Computed values

Q: What does r2SCAN+rVV10 with HSE06 band edges give for a N monovacancy (VN) in C4H7ClN2Na2O4S (Imma, orthorhombic) (atomic chemical potentials pinned by the products of host decomposition)?
A: The E_form at the VBM (q = +1) is 1.84 eV, the E_form at the VBM (q = 0) is 3.05 eV and the E_form at the VBM (q = -1) is 5.82 eV.

Task: estimate the r2SCAN+rVV10 with HSE06 band edges result for a Fe-on-Mo substitution (FeMo) in 2H-molybdenum disulfide (P6_3/mmc, hexagonal) (in the growth regime where the defect forms most readily).
Answer: E_form at the VBM (q = +2) 2.41 eV, E_form at the VBM (q = +1) 2.11 eV, E_form at the VBM (q = 0) 2.29 eV, E_form at the VBM (q = -1) 3.03 eV and E_form at the VBM (q = -2) 4.25 eV

Q: What does r2SCAN+rVV10 with HSE06 band edges give for H in an interstitial position (H_{i}) in BaAgScSe3 (P2_1/m, monoclinic) (in the growth regime where the defect forms most readily)?
A: The E_form at the VBM (q = +1) is 1.00 eV, the E_form at the VBM (q = 0) is 2.03 eV and the E_form at the VBM (q = -1) is 2.60 eV.

Task: estimate the r2SCAN+rVV10 with HSE06 band edges result for Sn on In's site in ScInSe2 (R3m) (in the growth that favours it most).
Answer: E_form at the VBM (q = +1) 1.00 eV, E_form at the VBM (q = 0) 0.83 eV and E_form at the VBM (q = -1) 0.83 eV